Compound	Symmetry	Case	Functional	Result
orthorhombic BiInS3	Pnma	-	r2SCAN+rVV10	energy above hull 0.0 meV/atom; cohesive energy 3.51 eV/atom; density 5.84 g/cm³; formation energy with spin-orbit coupling -0.562 eV/atom
3C-SiC	F-43m	B on C's site next to a vacancy of C	DFT (r2SCAN)	transition level above valence band (+1/0) 1.59 eV; transition level above valence band (0/-1) 1.76 eV
monoclinic BrCrLaO4	C2/m	-	DFT (r2SCAN)	formation energy -2.5 eV per atom
trigonal MnO6RhSr	P312	-	DFT (r2SCAN)	energy above hull 80 meV/atom; cohesive energy 4.76 eV/atom; density 4.80 g/cm³